- ThCr2Si2-type KNi$_{2}$Se$_{2}$: DFT-r2SCAN volume of the conventional unit cell (Z = 2) 201.7 Å³
- KTlTe2 in I4/mcm: DFT-PBEsol volume of the conventional unit cell 537.5 Å³, number of atoms in the cell 16
- BaScCu$_{2}$Ge$_{2}$ in P$\bar{3}$m1: DFT-PBEsol volume of the conventional unit cell (Z = 1) 120.6 Å³
- CsRbGa$_{2}$TaO$_{5}$(AsO$_{4}$) in P2$_{1}$2$_{1}$2$_{1}$: DFT-r2SCAN volume of the conventional unit cell 1084 Å³, number of formula units Z 4, volume per atom 18.06 Å³
- TaNbMo3 in R3m: DFT-r2SCAN volume of the conventional unit cell (hexagonal axes) 248.0 Å³, number of formula units Z 3, volume per atom 16.53 Å³
- ZrSnCl$_{6}$ in P$\bar{3}$1c: r²SCAN+rVV10 volume of the conventional unit cell 468.2 Å³, number of formula units Z 2
- Mn$_{2}$CoMg in F$\bar{4}$3m: DFT-PBEsol (remark: doubtful) volume of the conventional unit cell (16 atoms) 197.9 Å³
- C$_{4}$H$_{10}$Br$_{2}$CuN$_{10}$ in P$\bar{1}$: r²SCAN+rVV10 volume of the conventional unit cell (27 atoms) 283.9 Å³
- Cu: DFT-r2SCAN volume of the conventional unit cell (4 atoms) 45.60 Å³
- Ta$_{2}$AlSn$_{3}$ in Fmm2: DFT-r2SCAN volume of the conventional unit cell 531.6 Å³, number of formula units Z 4, volume per atom 22.15 Å³
- BaAg4As2 in P42/mnm: DFT-r2SCAN volume of the conventional unit cell (Z = 2) 301.6 Å³
- zinc-blende GaSb in F-43m: WC volume of the conventional unit cell (Z = 4) 228.3 Å³
- Mo$_{2}$NiPd$_{11}$Zn$_{2}$ in I4/mmm: BEEF-vdW volume of the conventional unit cell (Z = 2) 484.8 Å³
- CaGeO$_{3}$ perovskite in Pnma: SCAN volume of the conventional unit cell 207.4 Å³, number of atoms in the cell 20
- Sr3Ca2O5 in Immm: DFT-r2SCAN volume of the conventional unit cell 316.4 Å³, number of formula units Z 2
- Cu$_{4}$AlSi in P$\bar{6}$m2: DFT-PBE volume of the conventional unit cell (Z = 1) 77.03 Å³
- WMnO4 in #13: r²SCAN+rVV10 volume of the conventional unit cell (12 atoms) 135.1 Å³
- MgZnO$_{2}$ in Pm: DFT-PBE volume of the conventional unit cell 196.4 Å³, number of formula units Z 4
- ErOH in F$\bar{4}$3m: DFT-PBEsol volume of the conventional unit cell (12 atoms) 139.2 Å³
- InHSe in P$\bar{1}$: PET-MAD-S 1.6+D3(BJ) (machine-learned potential) volume of the conventional unit cell 143.0 Å³, number of formula units Z 2
- MgTiGa$_{2}$ in P4/mmm: MS2 volume of the conventional unit cell (4 atoms) 64.65 Å³
- Na$_{2}$CdHfF$_{8}$ in I$\bar{4}$: DFT-r2SCAN volume of the conventional unit cell 307.0 Å³, number of formula units Z 2
- Ti$_{3}$NbAl$_{8}$ in Cm: DFT-PBEsol volume of the conventional unit cell (Z = 2) 376.1 Å³
- HfNb$_{5}$C$_{6}$ in C2/m: DFT-r2SCAN volume of the conventional unit cell 274.3 Å³, number of formula units Z 2